{"compound": "silica", "space_group": "No. 8", "measured": "SiO2 (phase not stated): density 2.65 g/cm³ (crystalline)", "method": "r²SCAN", "volumetric mass density [g/cm³]": 1.77}
{"compound": "magnesium heptaboride(011) slab", "space_group": "No. 74", "system": "2 B termination above MgB₂, from the bulk band edges", "method": "r²SCAN", "surface electron affinity [eV]": 3.8}
{"compound": "lithium nickel manganese oxide LiNiMnO₄", "space_group": "No. 74", "method": "r2SCAN+U", "energy above hull (E_hull) [meV/atom]": 10, "volumetric mass density [g/cm³]": 4.57}
{"compound": "Br2 I1 La2 N1", "space_group": "No. 12", "method": "r2SCAN+rVV10", "energy above hull (E_hull) [meV/atom]": 49, "atomisation energy per atom [eV per atom]": 5.01, "volumetric mass density [g/cm³]": 5.36, "formation energy with SOC [eV per atom]": -2.064}